Crystal; Space group; Theory; Calculated absorption threshold measured from the band-gap energy [eV]; Direct absorption edge (α = 10 μm⁻¹) [eV]; Linear absorption coefficient (direct transitions, 589 nm) [per μm]; Maximum theoretical PV efficiency for a 0.5-micrometer-thick absorber (direct absorption only) [%]
AgCu3Cl4; I-42m; r²SCAN shifted to the HSE06 gap; 0.02; 4.68; 0.00; 18.0